Simulation summary

According to r²SCAN, trigonal MoSc2Ba3O9 (space group P-3m1, #164) has a distance to the next valence band of 0.01 eV.
At the r²SCAN level, trigonal Sr6N3Br2Cl (space group P-3m1, #164) shows a distance to the next valence band of 0.00 eV.
At the r²SCAN+rVV10 level, trigonal MgBiKI6 (space group P312, #149) shows a distance to the next valence band of 0.01 eV.
At the r²SCAN+rVV10 level, rhombohedral Ga2NaRbBr8 (space group R-3, #148) shows a distance to the next valence band of 0.00 eV.
At the r²SCAN level, tetragonal MgCaSi2P4 (space group I-4, #82) shows a distance to the next valence band of 0.56 eV.
According to r²SCAN, chalcopyrite ZnSiN2 has a distance to the next valence band of 0.44 eV.
According to r²SCAN+rVV10, monoclinic Sn2ICl3 (space group C2/m, #12) has a distance to the next valence band of 0.02 eV.
At the r²SCAN+rVV10 level, monoclinic C6H10ClNO (space group C2/c, #15) shows a distance to the next valence band of 0.00 eV.
According to r²SCAN+rVV10, monoclinic Tl6Br3ClF2 (space group C2/m, #12) has a distance to the next valence band of 0.76 eV.
According to r²SCAN, rhombohedral MgGeF6 (space group R-3, #148) has a distance to the next valence band of 0.00 eV.
At the r²SCAN+rVV10 level, monoclinic Tb2PrRb3Te6 (space group C2/m, #12) shows a distance to the next valence band of 0.00 eV.
According to r²SCAN+rVV10, tetragonal Mg2K2RbCl7 (space group I4/mmm, #139) has a distance to the next valence band of 0.00 eV.
At the r²SCAN+rVV10 level, trigonal Ga2AgRbCl8 (space group P-3, #147) shows a distance to the next valence band of 0.00 eV.
According to r²SCAN, monoclinic AuYSe2 (space group Pc, #7) has a distance to the next valence band of 0.15 eV.
At the r²SCAN+rVV10 level, tetragonal K4SI2 (space group I4/mmm, #139) shows a distance to the next valence band of 0.00 eV.
At the r²SCAN level, Mg8Sn3Si (space group Pm-3m) shows a distance to the next valence band of 0.00 eV.